Simulation summary

We ran r2SCAN meta-GGA on CCeMo2Si2 [P4/mmm] and found that its calculated density is 6.97 g/cm3.

When HgZnSn2As4 [I-4] is calculated with Boltzmann equation in r²SCAN+rVV10 (remark: without scattering by electrons), the lattice thermal conductivity anisotropy ratio κ_max/κ_min at room temperature (BTE, r2SCAN) is 1.10, the worst-direction phonon thermal conductivity kph at room temperature (Boltzmann transport, r2SCAN) is 3.65 W/mK and the mean κ_lat at room temperature obtained by solving the phonon Boltzmann equation with r2SCAN force constants is 3.89 W/mK.

We ran r²SCAN+rVV10 on BaYbMgAs2 [Cmc21] and found that its lightness in the CIE L*a*b* color space is 63, its a* is -4, its b* (CIELAB color) is -4 and its C*ab is 6.

We ran HSE06 hybrid DFT on FeO6SbSn [P-31c] and found that its calculated VBM–CBM gap is 3.51 eV.

We ran r²SCAN+rVV10 on BaOSb2Sr3 [I4mm] (evaluated at temperature T = 600 K) and found that its κph ∥ a is 1.6 W/mK, its lattice thermal conductivity along the b axis is 1.6 W/mK and its lattice thermal conductivity κl in the c direction is 0.76 W/mK.

We ran r²SCAN+rVV10 on w-BN [P63mc] and found that its calculated density is 3.50 g/cm3, its energy relative to the most stable decomposition products is 55 meV per atom and its cohesive energy per atom is 6.88 eV/atom. In experiments on it, the density is 3.47 g/cm³ (wurtzite, calculated from X-ray data). In experiments on BN (zincblende, F-43m), the cohesive energy is 6.7 eV per atom.

We ran r²SCAN+rVV10 on C6H8ClNO2 [P-1] and found that its me* at 19° from [110] is 3.9 m0, its me* at 18° from [1−1−1] is 7.2 m0 and its me* at 17° from [1−11] is 12 m0.

We ran HSE06 hybrid DFT on BiNbO6Re [Pc] and found that its ΔEf is -1.78 eV/atom.

When FeIrScZr [F-43m] is calculated with r2SCAN meta-GGA, the wavelength at the reflectance minimum is 440 nm and the minimum reflectance of the dip is 48 %.

We ran r²SCAN with HSE06 band edges on indium-site tin in GaInO3 II (in the growth environment that most promotes this defect) and found that its formation energy in the +1 charge state with the Fermi level at the valence band maximum is -3.11 eV and its formation energy in the 0 charge state with the Fermi level at the valence band maximum is 0.14 eV.

When non-crystalline GeAsSbTe (atomic ratio Ge:As:Sb:Te = 31:25:13:31) is calculated with r²SCAN+rVV10 (remark: a learned potential made the glass), the mass density (ρ) is 5.49 g/cm3.

We ran BEEF-vdW on MoSi2-type AlCr2 and found that its cell volume per atom is 12.6 Å^3/atom.

We ran HSEsol on TaS2 [Fmm2] (started as Cmm2) and found that its average DOS within approximately ±0.4 eV of the Fermi level is 0.527 states/eV per atom.

We ran r2SCAN meta-GGA on AgO8TeZr2 [C2/m] and found that its K/G is 2.71, its longitudinal speed of sound is 6.85 km s⁻¹, its transverse sound velocity is 3.40 km s⁻¹, its mean sound speed is 3.82 km s⁻¹, its Debye temperature TD is 490 K and its minimum lattice thermal conductivity is 1.4 W/mK.

We ran r2SCAN meta-GGA on B2C5Pr5 [P4/ncc] and found that its ⟨V_Bader⟩(Pr) is 20.1 Å3, its ⟨V_Bader⟩(B) is 5.1 Å3 and its ⟨V_Bader⟩(C) is 19.6 Å3.

When a Fe5MnNi6(100) slab [C2/m] (film thickness 6.1 Å) is calculated with DFT (PBEsol), the average distance from each atom to its closest neighbor is 2.449 Å, the height difference between the highest and lowest nuclei in the film is 4.034 Å and the minimum interatomic distance is 2.446 Å.

When a neutral missing germanium atom in GeNiO3 [R-3] (in the germanium-rich limit) is calculated with r2SCAN meta-GGA, the energy of formation is 8.02 eV.

We ran MACE-MPA-0 (machine-learned potential) on CaNb3O9Pb2 [P-3m1] and found that its stiffness matrix element C11 is 223.4 GPa, its stiffness matrix element C12 is 158.8 GPa, its stiffness matrix element C13 is 155.3 GPa, its stiffness matrix element C33 is 211.9 GPa and its stiffness matrix element C44 is 34.51 GPa.

We ran r²SCAN+rVV10 with HSE06 band edges on a missing barium atom in BaTe4Y2 [Pnma] (in the growth environment that most promotes this defect) (remark: further charges may be stable) and found that its formation energy in the -1 charge state with the Fermi level at the valence band maximum is 1.83 eV and its formation energy in the -2 charge state with the Fermi level at the valence band maximum is 1.98 eV.

We ran r2SCAN meta-GGA on Fe7Ga [I4/mmm] and found that its local magnetic moment on Ga is -0.12 Bohr magnetons.

When C3Cr4Ge3V2 [C2/c] is calculated with r2SCAN meta-GGA, the V 3d contribution to N(EF) in states per eV per V atom is 1.44, the Cr 3d contribution to N(EF) in states per eV per Cr atom is 1.27, the Ge 4s contribution to N(EF) in states per eV per Ge atom is 0.024, the Ge 4p contribution to N(EF) in states per eV per Ge atom is 0.16 and the C 2p contribution to N(EF) in states per eV per C atom is 0.075.

We ran GW (G₀W₀@r²SCAN) on Ga2CrSbO8 [Cmmm] and found that its quasiparticle residue at the top of the valence band is 0.69 and its QP weight at the CBM is 0.67.

When ordered Ga0.25Al0.75Bi [P-4m2] is calculated with PET-OMat-S (machine-learned potential), the cell volume per atom is 33.7 Å^3/atom.

When P213 RuGe(100) on R-3c AlF3(01-12) is calculated with r²SCAN+rVV10, the work of separation W_sep is 0.54 J/m^2, the shortest distance across the interface is 2.25 Å and the interface dipole is 0.16 eV.